DFT results

compound  symmetry  case  theory  remark  calculated band gap [eV]
K3PaU2S6  C2/m, #12  -  DFT-HSE06  -  0.00
C12H32Cl2CuN4O8  P-1, #2  -  DFT-HSE06  -  3.45
C10H14N4O2  Cc  -  DFT-HSE06  -  4.74
Sr4ZnCdBi4  Cm, #8  (001)-plane biaxial strain: +1.2%  DFT-r2SCAN  -  0.30
TlGaSSe  P63mc  +1.2% biaxial strain in the (0001) plane  TPSSh  doubtful  0.22
LuZnGa3  I4mm, #107  -  DFT-HSE06  -  0.00
Mg5Bi  R32  (10-10) surface, 9.6 Å film  DFT-HSE06  -  0.00
Lu3AlO6  R-3  -  DD-RSH-CAM with spin-orbit coupling  -  7.55
TiAuAl(110) surface  I4mm, #107  6.2 Å thick layer  AM05  -  0.00
Pd6CoPtNi4  Amm2  -  DFT-PBEsol  -  0.00
InAlSb2  P-4m2, #115  at 2 gigapascals  DFT-HSE06  -  1.42
ThNi2Sn2  P4/nmm, #129  -  DFT-HSE06  -  0.00